A neutral Si-on-Rh antisite (5-fold site) in SrRh6Ge3Si (P-6m2) (33-atom cell, from the pure elements) was studied in SevenNet-l3i5 (machine-learned potential), where its formation energy equals 0.81 eV. V$_\text{Nb}^{0}$ in strontium niobium oxide (SrNb$_2$O$_6$) (P2$_1$/c, no. 14) (lattice site 4e, (x, y, z) = (0.48, 0.03, 0.36), at the Nb-rich chemical potential) was studied in r2SCAN meta-GGA, where its formation energy equals 13.99 eV. Within PBEsol+SOC, a neutral Ta-on-Ti antisite in TiTaMoRu (F-43m) (32-atom cell, from the pure elements) is found to have a formation energy of 0.08 eV. V$_\text{S}^{0}$ (next to 2 Ti and 1 W) in tungsten titanium molybdenum sulfide (W$_2$TiMoS$_8$) (Pmm2, no. 25) (pure-element reservoirs, 24-atom supercell) was studied in r2SCAN+SOC (remark: doubtful: it includes the strain energy of another functional's geometry), where its formation energy equals 2.00 eV. V$_\text{Mg}^{0}$ (site 4 of 4) in Mg-Y compound Mg$_3$Y$_2$ (P4/mmm, no. 123) (supercell of 40 atoms, under yttrium-rich conditions) was studied in OFR2 (remark: doubtful: it includes the strain energy of another functional's geometry), where its formation energy equals 1.60 eV. V$_\text{Si}^{0}$ (site 7 of 8) in SnGe$_5$Si$_8$ (Cm, no. 8) (pure-element reservoirs, 28-atom supercell) was studied in r2SCAN+SOC (remark: doubtful: it includes the strain energy of another functional's geometry), where its formation energy equals 2.95 eV. Within PET-OMat-S (machine-learned potential), V$_\text{Pd}^{0}$ (site 2 of 4) in Ca-Mn-Pd compound Ca$_2$MnPd$_9$ (P4/mmm, no. 123) (pure-element reservoirs, 24-atom supercell) is found to have a formation energy of 0.80 eV. Within r2SCAN meta-GGA, V$_\text{N}^{0}$ in ordered Hf$_{0.125}$Ti$_{0.875}$N (Fm$\bar{3}$m, no. 225) (Wyckoff 8c, x = 0.25, y = 0.25, z = 0.25, nitrogen-rich) is found to have a formation energy of 2.91 eV. V$_\text{Na}^{0}$ (site 1 of 2) in sodium molybdenum chloride (Na$_3$MoCl$_6$) (P$\bar{3}$1c, no. 163) (pure-element reservoirs, 40-atom supercell) was studied in r2SCAN meta-GGA (remark: doubtful: the run may have ended in a false, metastable or unconverged electronic or spin state), where its formation energy equals 3.78 eV. Within HSE06 hybrid DFT, a neutral Ga-on-Al antisite in ZrGa2Al (I-4m2) (36-atom cell, from the pure elements) (remark: doubtful: it includes the strain energy of another functional's geometry) is found to have a formation energy of 0.07 eV. Within MACE-MPA-0 (machine-learned potential), Ba$_\text{i}^{0}$ in Ba-Ca-Au compound Ba$_2$CaAu (R3m, no. 160) (pure-element reservoirs, 28-atom supercell) (remark: doubtful: the cell, or its vacuum, may be too small for this result) is found to have a formation energy of 0.22 eV. Sc$_\text{Y}^{0}$ (site 1 of 2) in yttrium scandium indium nitride (Y$_2$ScInN$_4$) (Pmm2, no. 25) (pure-element reservoirs, 32-atom supercell) was studied in r2SCAN+D3(BJ)-ATM, where its formation energy equals -0.26 eV. V$_\text{N}^{0}$ (site 3 of 3) in Ga$_6$N$_3$P$_2$As (Pm, no. 6) (pure-element reservoirs, 24-atom supercell) was studied in PET-OMAD-S (machine-learned potential), where its formation energy equals 2.00 eV. V$_\text{Au}^{0}$ (site 2 of 3) in Au-Cu compound Au$_5$Cu$_3$ (Cmmm, no. 65) (supercell of 32 atoms, under gold-rich conditions) was studied in MS-PBEl (remark: doubtful: it includes the strain energy of another functional's geometry), where its formation energy equals 1.11 eV. Within SevenNet-l3i5+D3(BJ) (machine-learned potential), V$_\text{Si}^{0}$ in beta-cristobalite SiO$_2$ (I$\bar{4}$2d, no. 122) (supercell of 24 atoms, under oxygen-rich conditions) is found to have a formation energy of 7.36 eV. O$_\text{i}^{0}$ in potassium strontium thorium selenide (K$_2$SrThSe$_4$) (P2/m, no. 10) (pure-element reservoirs, 32-atom supercell) was studied in r2SCAN meta-GGA, where its formation energy equals -1.30 eV. Within r2SCAN meta-GGA, V$_\text{Tb}^{0}$ in terbium ruthenium boride (Tb$_2$RuB$_6$) (Pbam, no. 55) (4g site at (0.06, 0.13, 0), under Tb-rich conditions) is found to have a formation energy of 4.42 eV. V$_\text{N}^{0}$ (next to 3 Hf and 2 Zr) in hafnium zirconium nitride (Hf$_2$ZrN$_4$) (Cmcm, no. 63) (pure-element reservoirs, 42-atom supercell) was studied in r2SCAN meta-GGA (remark: doubtful), where its formation energy equals 3.14 eV. Within r2SCAN+rVV10, V$_\text{Te}^{0}$ in AuTeSe (P2/c, no. 13) (under tellurium-rich conditions) is found to have a formation energy of 1.13 eV. A neutral Pt interstitial in Pt5GaP (P4/mmm) (28-atom cell, from the pure elements) was studied in PET-OMAD-S (machine-learned potential), where its formation energy equals 2.95 eV. Zr$_\text{Ta}^{0}$ in Zr-Ta-Ir compound ZrTaIr$_6$ (P4/mmm, no. 123) (pure-element reservoirs, 32-atom supercell) was studied in HSE06 hybrid DFT (remark: doubtful: it includes the strain energy of another functional's geometry), where its formation energy equals -0.07 eV. Within r2SCAN+SOC, Hf$_\text{Nb}^{0}$ (site 1 of 3) in hafnium niobium tungsten carbide (HfNb$_3$WC$_5$) (R3m, no. 160) (pure-element reservoirs, 40-atom supercell) is found to have a formation energy of -1.21 eV. Within HSE06 hybrid DFT, V$_\text{Sn}^{0}$ (site 2 of 4) in In-Sn compound In$_3$Sn$_5$ (Pmmm, no. 47) (supercell of 32 atoms, under indium-rich conditions) (remark: doubtful: it includes the strain energy of another functional's geometry) is found to have a formation energy of 0.38 eV. Within HSE06 hybrid DFT, Ga$_\text{Ca}^{0}$ in Ca-Cu-In-Ga compound Ca$_2$Cu$_3$InGa$_4$ (P$\bar{4}$m2, no. 115) (pure-element reservoirs, 30-atom supercell) (remark: doubtful: it includes the strain energy of another functional's geometry) is found to have a formation energy of 1.79 eV.